Simulation summary

* LiSbF6 in No. 225: DFT (PBEsol) Poisson's ratio (Hill) 0.285, polycrystalline P-wave velocity 4.035 km/s, vt (polycrystal) 2.213 km/s, θD from elastic constants 297.1 K
* Cr10MnCu in No. 12: DFT (PBEsol) Poisson's ratio (Hill) 0.273, polycrystalline P-wave velocity 6.888 km/s, vt (polycrystal) 3.849 km/s, θD from elastic constants 571.0 K
* Ni3GaC in No. 221: DFT (PBEsol) Poisson's ratio (Hill) 0.354, polycrystalline P-wave velocity 6.223 km/s, vt (polycrystal) 2.958 km/s, θD from elastic constants 453.7 K
* NbOsSb in No. 216: HSE12 Poisson's ratio (Hill) 0.315, polycrystalline P-wave velocity 5.398 km/s, vt (polycrystal) 2.808 km/s, θD from elastic constants 348.2 K